Computed values

r2SCAN run on monoclinic La2NiAu2 in C2/m, monoclinic (remark: metallic, and in good metals electrons carry most of the heat) finished: Pugh's ratio B/G = 3.74, speed of longitudinal sound waves = 3.20 km/s, transverse elastic wave velocity v_t = 1.42 km/s, average sound velocity = 1.60 km/s, Debye temperature = 165 K, minimum phonon thermal conductivity = 0.40 W m⁻¹ K⁻¹
r2SCAN run on orthorhombic LaYO3 in Ibca, orthorhombic finished: VB1–VB2 splitting = 0.00 eV
r2SCAN+rVV10 with HSE06 band edges run on 2H-MoSe2 in P63/mmc, interstitial Se (remark: further charges may be stable) finished: emission linewidth at 300 K for hole capture by the -2 charge state = 0.18 eV
r2SCAN run on tetragonal V2CuSn in P4/mmm, tetragonal finished: C11 = 131 GPa, C12 = 127 GPa, C13 = 85.9 GPa, C33 = 235 GPa, C44 = 109 GPa, C66 = 95.2 GPa
r2SCAN+rVV10 run on orthorhombic In4Br3F in Pmn21, orthorhombic finished: NN In–F separation = 2.29 Å, NN In–Br separation = 2.96 Å
r2SCAN run on rhombohedral Mg2In3TiS8 in R-3m, rhombohedral finished: C11 = 123 GPa, C12 = 57.2 GPa, C13 = 47.6 GPa, C33 = 122 GPa, C44 = 21.8 GPa, C14 = 10.7 GPa
r2SCAN+rVV10 run on monoclinic C9H6BrNO in C2/c, monoclinic finished: n(N 2p) per atom summed over filled states = 3.6, VBM-referenced center of mass of the occupied N 2p partial DOS = -4.42 eV, n(Br 4p) per atom summed over filled states = 5.0, VBM-referenced center of mass of the occupied Br 4p partial DOS = -2.77 eV
r2SCAN run on orthorhombic CsOH in Pnma, orthorhombic finished: electric field gradient (EFG) V_zz at cesium nuclei = 2.50 ×10²¹ V/m², Cs-site field-gradient asymmetry parameter = 0.56, magnitude of the Cs quadrupole coupling constant = 0.208 MHz, highest pure quadrupole resonance frequency of cesium = 0.043 MHz, electric field gradient (EFG) V_zz at oxygen nuclei = 12.4 ×10²¹ V/m², O-site field-gradient asymmetry parameter = 0.04
r2SCAN run on MgZnMoO5 in C2/m finished: stabilization energy due to electron self-trapping = 0.85 eV, self-trapped electron level depth = 1.87 eV, energy gain from electron self-localization on a metal or metalloid atom = 0.85 eV
r2SCAN run on rhombohedral Sc2(SO4)3 in R-3c, rhombohedral finished: in-plane (ab) electron effective mass = 12 m_e, electron effective mass along c = 6.2 m_e
r2SCAN+rVV10 with HSE06 band edges run on orthorhombic ZnBeTe2 in Pmn21, orthorhombic, vacant tellurium site, Wyckoff position 2a (0, 0.86, 0.23) (remark: further charges may be stable) finished: (2+/0) level relative to the valence band maximum = 0.63 eV, (2+/0) level's depth below the conduction band minimum = 1.99 eV, (0/2-) level relative to the valence band maximum = 1.56 eV, (0/2-) level's depth below the conduction band minimum = 1.06 eV
r2SCAN run on PdIrSbO6 in P-31c finished: DOS at E_F with SOC = 0.28 per eV per atom
r2SCAN run on HfThCl8 in I-4m2, +1.5% biaxial strain in the (110) plane finished: a-axis lattice constant = 8.244 Å, unit-cell parameter c = 7.563 Å, density = 4.486 g/cm3, avg. NN distance r_NN = 2.598 Å, shortest Hf–neighbor distance in the first coordination shell = 2.505 Å, longest Hf bond length in the first coordination shell = 2.788 Å
r2SCAN shifted to the HSE06 gap run on cubic Ca3CdF8 in Pm-3m, cubic finished: direct-transition absorption onset at α = 10 × 10⁴ cm⁻¹ = 8.39 eV, α_dir(589 nm) = 0.00 per μm, η_max of an ideal 0.5 μm thick solar cell (direct transitions only) = 0.0 %
HSE06 run on monoclinic TlMnSnCl5 in C2/c, monoclinic finished: computed E_g = 3.8 eV
HSE06 run on monoclinic NaTl2Cr3F12 in C2/m, monoclinic finished: computed E_g = 4.9 eV
DD-PBE0 run on rhombohedral LiRuF6 in R-3, rhombohedral finished: magnetization M = 0.4 μB per atom
r2SCAN run on orthorhombic Sc2Mg3Zr2 in Cmmm, orthorhombic finished: mean Bader atomic volume of scandium = 16.0 Å³, mean Bader atomic volume of magnesium = 24.1 Å³, mean Bader atomic volume of zirconium = 30.1 Å³
r2SCAN+rVV10 run on AgRhS2 in P3m1 finished: cell volume per atom = 18 Å3/atom
r2SCAN run on BaCrN2 in Cmce finished: ρλ along the worst axis = 796 ×10⁻¹⁶ Ω m²
r2SCAN run on YGe0.5Si0.5 in Cmcm, orthorhombic, randomly mixed alloy finished: energy of mixing = 4.9 meV/atom, interaction parameter Ω = 0.039 eV per shared site, density = 5.21 g/cm3, excess volume over the linear Vegard interpolation between end members = -0.1 %
r2SCAN run on Yb6RuO12 in R-3 finished: Yb magnetic moment = 0.98 μ_B, Ru magnetic moment = 1.66 μ_B
r2SCAN+rVV10 with HSE06 band edges run on LaOCl on WSe2 (remark: this method failed a lab check: barrier for holes) finished: band offset VBM(WSe2) − VBM(LaOCl) = 2.84 eV
LDA run on SrIrRhO6 in P312 (remark: doubtful) finished: lowest ω_opt(Γ) (< 0 if imaginary) = 106.0 cm-1